First-principles data

With DFT-r2SCAN, we obtain for Zn2Ge2As3P (space group C2) (remark: without LO-TO splitting) a highest phonon wavenumber at q = 0 (without LO–TO splitting) of 359 cm^-1.
With DFT-r2SCAN, we obtain for WHf3Ca3N8 (space group R-3m) (remark: has imaginary modes; without LO-TO splitting) a highest phonon wavenumber at q = 0 (without LO–TO splitting) of 703 cm^-1.
With r2SCAN+D3(BJ), we obtain for magnesium telluride (MgTe) (space group R-3m) ((0001) biaxial strain, ε_∥ = +1%, ε_⊥ = 0) (remark: without LO-TO splitting) a highest phonon wavenumber at q = 0 (without LO–TO splitting) of 253 cm^-1.
With PET-MAD-S 1.6 (machine-learned potential), we obtain for Sc3AsS3 (space group P21/m) (remark: without LO-TO splitting) a highest phonon wavenumber at q = 0 (without LO–TO splitting) of 380 cm^-1.